DFT results

Calculations on Ti5GeSb2 (I4/mcm) with DFT (r2SCAN) yield a crystal density of 6.57 g/cm³, an energy above the lowest-energy combination of other phases of -23 meV/atom, an E_coh per atom of 4.71 eV atom⁻¹ and a total density of states (TDOS) at EF of 0.80 per eV per atom.